{"compound": "K3CaCe2O6", "space_group": "C2/m, #12", "method": "r2SCAN+U", "elastic stiffness constant C11 [GPa]": 166, "elastic stiffness constant C12 [GPa]": 59.6, "elastic stiffness constant C13 [GPa]": 35.0, "elastic stiffness constant C22 [GPa]": 166, "elastic stiffness constant C23 [GPa]": 35.3, "elastic stiffness constant C33 [GPa]": 118}
{"compound": "a-Te0.9Ge0.1", "method": "r2SCAN+rVV10", "remark": "a learned potential made the glass; its conductivities tend to be high", "k_min(300 K) in the Cahill-Pohl model [W/m·K]": 0.22, "Cahill–Pohl κ_min(T → ∞) [W/m·K]": 0.22, "longitudinal sound speed c_L [km/s]": 2.10, "transverse elastic wave velocity [km/s]": 1.12}
{"compound": "AuCu4Sn", "space_group": "F-43m", "method": "PET-OMat-S (machine-learned potential)", "G_VRH [GPa]": 31.28, "Hill Young's modulus E_H [GPa]": 86.01, "elastic stiffness coefficient c11 [GPa]": 148.9, "elastic stiffness coefficient c12 [GPa]": 97.59, "elastic stiffness coefficient c44 [GPa]": 35.73, "Poisson's ratio from the Hill-averaged bulk and shear moduli": 0.375}
{"compound": "Sr2AgMoO6", "space_group": "P21/c", "method": "r2SCAN", "hull distance [meV/atom]": 90, "cohesive energy [eV atom⁻¹]": 5.15, "ρ [g cm⁻³]": 5.83}
{"compound": "BaTi2O5", "space_group": "Pnma", "method": "r2SCAN", "bulk modulus K [GPa]": 108}
{"compound": "CrGeVO6", "space_group": "P42nm", "method": "r2SCAN+U", "vibrational free energy at 50 K [meV/atom]": 78, "vibrational free energy at 100 K [meV/atom]": 78, "vibrational free energy at 200 K [meV/atom]": 72, "vibrational free energy at 298 K [meV/atom]": 61, "vibrational free energy at 600 K [meV/atom]": -9, "vibrational free energy at 1000 K [meV/atom]": -155}
{"compound": "SrZnOS (strontium zinc oxysulfide)", "space_group": "P2_12_12_1, #19", "method": "r2SCAN", "V_zz at the Sr nucleus [×10²¹ V/m²]": -6.55, "Sr-site field-gradient asymmetry parameter": 0.29, "magnitude of the Sr quadrupole coupling constant [MHz]": 48.3, "max. NQR freq. (Sr) [MHz]": 8.00, "V_zz at the Zn nucleus [×10²¹ V/m²]": -3.56, "Zn-site field-gradient asymmetry parameter": 0.70}
{"compound": "W2Fe2GaSb (112)", "space_group": "I-42d, #122", "system": "non-spin-polarized", "method": "r2SCAN+rVV10", "remark": "may be polar", "surface energy per unit area [J m-2]": 2.68}
{"compound": "C10H14", "space_group": "P2_1/c, #14", "method": "HSE06", "calculated E_g (direct) [eV]": 4.94, "calculated band gap with SOC [eV]": 4.88}
{"compound": "Ba6Nb5S17", "space_group": "P1, #1", "method": "r2SCAN+rVV10", "bulk modulus K [GPa]": 45}
{"compound": "FeMoO3", "space_group": "C2/m", "method": "r2SCAN+U", "calculated Kane parameter E_p for the transition across the lowest direct bandgap [eV]": 0.05, "calculated absorption onset offset E_onset − E_g [eV]": 0.41, "Δn(589 nm)": 0.520, "real refractive index (589 nm)": 2.73}
{"compound": "Sc6MoO12", "space_group": "R-3", "system": "interstitial Sc", "method": "HSE06", "remark": "further charges may be stable", "(3+/2+) CTL above the VBM [eV]": 2.91, "(3+/2+) CTL below the CBM [eV]": 0.89, "(2+/+) CTL above the VBM [eV]": 3.60, "(2+/+) CTL below the CBM [eV]": 0.19}
{"compound": "Mn3Sn", "space_group": "Pmmn, #59", "method": "r2SCAN", "V_zz at the Sn nucleus [×10²¹ V/m²]": -3.63, "Sn-site field-gradient asymmetry parameter": 0.17}
{"compound": "PdSe (palladium(II) selenide)", "space_group": "P4_2/mbc, #135", "system": "missing Se atom, Wyckoff position 8g (0.4, 0.9, 0.25), chemical potential limit giving the lowest defect formation energy", "method": "r2SCAN with HSE06 band edges", "remark": "further charges may be stable", "formation energy with the Fermi level at midgap [eV]": 2.08}
{"compound": "ordered BeSn0.5Ge0.5As2", "space_group": "I-4, #82", "method": "r2SCAN", "elastic stiffness constant C11 [GPa]": 122, "elastic stiffness constant C12 [GPa]": 48.1, "elastic stiffness constant C13 [GPa]": 46.0, "elastic stiffness constant C33 [GPa]": 124, "elastic stiffness constant C44 [GPa]": 62.3, "elastic stiffness constant C66 [GPa]": 64.4}
{"compound": "a-Zn0.34Al0.26Sn0.23In0.17O1.445", "method": "r2SCAN with HSE06's shift", "remark": "a learned potential made the glass", "optical constant n at 633 nm": 1.951}